[HSE06] RbBO₂ (space group R3̄c, No. 167): calculated minimum vertical gap between the valence and conduction bands = 5.72 eV
[HSE06] KCd(NO2)3 (space group R3): calculated minimum vertical gap between the valence and conduction bands = 4.14 eV, calculated Eg (with SOC) = 4.14 eV
[HSE06] Li₄Ni₃Ti₃O₇(TeO₆)(TeO₃) (space group Cm, No. 8): calculated minimum vertical gap between the valence and conduction bands = 3.03 eV
[r2SCAN] MgTiO₃ (space group P1̄, No. 2): calculated minimum vertical gap between the valence and conduction bands = 4.03 eV; vs lab value: MgTiO3 (geikielite, R-3): band gap 3.7 eV
[HSE06] double perovskite La₂MnCrO₆: calculated minimum vertical gap between the valence and conduction bands = 2.52 eV
[HSE06] Na2LiCeI6 (space group R3): calculated minimum vertical gap between the valence and conduction bands = 4.23 eV
[HSE06] NiFe₂Se₄ (space group Cm, No. 8): calculated minimum vertical gap between the valence and conduction bands = 0.26 eV
[HSE06] Cs₂TcCl₅F (space group I4mm, No. 107): calculated minimum vertical gap between the valence and conduction bands = 3.43 eV
[GW (G0W0 from HSE06)] CdInSbS (space group R3m): calculated minimum vertical gap between the valence and conduction bands = 0.50 eV, quasi-particle pole strength at the valence band top = 0.72, quasi-particle pole strength at the conduction band bottom = 0.74
[HSE06] Cu3RhF9 (space group Cc): calculated minimum vertical gap between the valence and conduction bands = 3.50 eV
[HSE06] Ti₃B₁₆O₆N₁₆ (space group P3̄, No. 147): calculated minimum vertical gap between the valence and conduction bands = 2.13 eV
[HSE06] CaScO(AsO4) (space group C2/c): calculated minimum vertical gap between the valence and conduction bands = 4.85 eV, calculated Eg (with SOC) = 4.85 eV
[r²SCAN+U] LiFeP₃O₉ (space group P2₁2₁2₁, No. 19): calculated minimum vertical gap between the valence and conduction bands = 3.50 eV
[HSE06] C₄H₂₁NO₆ (space group P2₁/m, No. 11): calculated minimum vertical gap between the valence and conduction bands = 6.25 eV, calculated Eg (with SOC) = 6.13 eV
[HSE06] Cs₂K₂LiInSn₃ (space group Cc, No. 9): calculated minimum vertical gap between the valence and conduction bands = 1.25 eV, calculated Eg (with SOC) = 1.19 eV
[HSE06] 2H-WSe2 (space group P63/mmc): calculated minimum vertical gap between the valence and conduction bands = 1.94 eV, calculated Eg (with SOC) = 1.41 eV, calculated minimum direct band gap with spin-orbit coupling = 1.68 eV; vs lab value: smallest direct gap 1.71 eV (2H, 77 K, A exciton transition energy, exciton binding not added), band gap 1.2 eV (layer-type)